Simulation summary

## LaCuGa2 (R-3m)
HSE12s results
unit cell volume (hexagonal axes, 12 atoms): 256.1 Å³

## ZrTaTc2 (Fm-3m)
r2SCAN meta-GGA results
unit cell volume: 266.9 Å³
number of atoms in the cell: 16

## Zn2MgAl2 (I4/mmm)
r2SCAN+SOC results
unit cell volume: 175.2 Å³
number of atoms in the cell: 10
volume per atom: 17.52 Å³

## Hf2CoPd9 (P4/mmm)
BEEF-vdW results
unit cell volume: 191.5 Å³
number of atoms in the cell: 12

## Ni3FeO4 (I4/mmm)
r2SCAN+rVV10 results
unit cell volume (Z = 2): 148.6 Å³

## CsPOS2 (Pnna)
r2SCAN+rVV10 results
unit cell volume: 522.0 Å³
number of formula units Z: 4

## CdHgZnS3 (P3m1)
PBE+D3(BJ) results
unit cell volume: 140.2 Å³
number of formula units Z: 1

## HfZr2Co3Zn3In3 (Imm2)
r2SCAN+SOC results
unit cell volume: 384.8 Å³
number of formula units Z: 2

## Ca2Ir2GaGe (P4mm)
DFT (PBEsol) results
unit cell volume (Z = 1): 121.3 Å³
volume per atom: 20.22 Å³

## Rb2In3Re5O20 (C2/c)
r2SCAN meta-GGA results
unit cell volume: 2168 Å³
number of formula units Z: 4

## CaZn2Si2 (P4/nmm)
r2SCAN meta-GGA results
unit cell volume (10 atoms): 179.1 Å³
volume per atom: 17.91 Å³

## PtSi (Pm-3m)
PET-OMat-S (machine-learned potential) results
unit cell volume (Z = 1): 29.07 Å³

## Ti4IrCo (P4/mmm)
SevenNet-0 (machine-learned potential) results
unit cell volume (6 atoms): 89.80 Å³
volume per atom: 14.97 Å³

## Al2Si2O7 (C2/m)
rigid-ion Morse (force field) results
remark: doubtful: it relaxed to a cell whose proportions differ from the given one's by over 8%
unit cell volume (Z = 2): 219.1 Å³

## Sc3AlN4 (P2/c)
r2SCAN meta-GGA results
unit cell volume: 171.4 Å³
number of formula units Z: 2
volume per atom: 10.71 Å³

## AlGeS (R-3m)
DFT-LDA results
unit cell volume (hexagonal axes): 388.4 Å³
number of formula units Z: 6

## CsK2YNb2O8 (P-3m1)
r2SCAN meta-GGA results
unit cell volume: 258.2 Å³
number of atoms in the cell: 14

## β-brass (CuZn) (Pm-3m)
MACE-MPA-0 (machine-learned potential) results
unit cell volume: 26.03 Å³
number of atoms in the cell: 2

## Zr4GaC2 (P63/mmc)
r2SCAN meta-GGA results
unit cell volume (Z = 2): 240.1 Å³
volume per atom: 17.15 Å³

## Al3NP2 (P3m1)
SCAN results
unit cell volume: 100.7 Å³
number of formula units Z: 1

## Co31Pt9Cu6Ge2 (Cm)
r2SCAN meta-GGA results
unit cell volume (Z = 2): 1146 Å³
volume per atom: 11.94 Å³

## Hf2TiN (Immm)
PET-MAD-S 1.6 (machine-learned potential) results
unit cell volume: 129.3 Å³
number of formula units Z: 2
volume per atom: 16.17 Å³

## Pb2HfZrO6 (P4/mmm)
WC results
unit cell volume: 141.5 Å³
number of formula units Z: 1
volume per atom: 14.15 Å³

## PtCu2Be3 (R-3m)
r2SCAN meta-GGA results
unit cell volume (hexagonal axes, Z = 3): 194.2 Å³